| crystal | space group | case | method | remark | result |
|---|---|---|---|---|---|
| rhombohedral La4Mg3Ga | R-3m | +3% uniaxial strain parallel to [1-100] | HSE06 | - | lowest q = 0 optical phonon frequency ν_opt (minus sign if imaginary) 62.46 cm^-1 |
| Ru (ruthenium) | - | +1% uniaxial strain parallel to [1-100] | PBEsol | doubtful: the k-mesh, or the interpolation on it, may be too coarse | lowest q = 0 optical phonon frequency ν_opt (minus sign if imaginary) 198.4 cm^-1 |
| tetragonal TiGeO4 | I-4m2 | -3.6% (110) biaxial strain | PBEsol | - | lowest q = 0 optical phonon frequency ν_opt (minus sign if imaginary) 170.2 cm^-1; average electronic part of the relative permittivity 5.322; long-wavelength index of refraction (isotropic average) 2.307 |
| Cd3HgSTe3 | P3m1 | -0.5% uniaxial strain along [11-20] | PBEsol | - | lowest q = 0 optical phonon frequency ν_opt (minus sign if imaginary) 19.69 cm^-1 |
| rhombohedral BaMgSe2O6 | R-3 | - | SevenNet-0+D3(BJ) (machine-learned potential) | - | lowest q = 0 optical phonon frequency ν_opt (minus sign if imaginary) 64.55 cm^-1 |
| monoclinic YScO4 | Cm | - | r2SCAN | - | lowest q = 0 optical phonon frequency ν_opt (minus sign if imaginary) 166.1 cm^-1; average electronic part of the relative permittivity 4.192; long-wavelength index of refraction (isotropic average) 2.047 |
| orthorhombic S (sulfur) | Cmme | at 2 gigapascals | rVV10 | - | lowest q = 0 optical phonon frequency ν_opt (minus sign if imaginary) 98.19 cm^-1 |
| monoclinic Ba2BiTaO6 | - | +1% uniaxial strain parallel to [001] | r2SCAN | - | lowest q = 0 optical phonon frequency ν_opt (minus sign if imaginary) 55.78 cm^-1; average electronic part of the relative permittivity 5.147; long-wavelength index of refraction (isotropic average) 2.269 |
| orthorhombic In3PAsBi | Imm2 | - | PET-MAD-S 1.6 (machine-learned potential) | - | lowest q = 0 optical phonon frequency ν_opt (minus sign if imaginary) 40.13 cm^-1; average lattice thermal conductivity at room temperature 6.668 W/mK; average lattice thermal conductivity of the isotopically pure crystal at room temperature 6.675 W/mK |
| trigonal InAl5As3P3 | P3m1 | - | PET-OMAD-S (machine-learned potential) | - | lowest q = 0 optical phonon frequency ν_opt (minus sign if imaginary) 35.38 cm^-1; average lattice thermal conductivity at room temperature 16.93 W/mK; 300 K lattice thermal conductivity (LTC) transverse to the c axis 21.14 W/mK; lattice thermal conductivity in the c direction at room temperature 8.510 W/mK; average lattice thermal conductivity of the isotopically pure crystal at room temperature 16.94 W/mK |
| hexagonal VNiAs | P-62m | - | MACE-MPA-0 (machine-learned potential) | - | lowest q = 0 optical phonon frequency ν_opt (minus sign if imaginary) 113.8 cm^-1 |
| orthorhombic Ca2TaNO3 | Cmcm | - | PBEsol | - | lowest q = 0 optical phonon frequency ν_opt (minus sign if imaginary) -160.8 cm^-1 |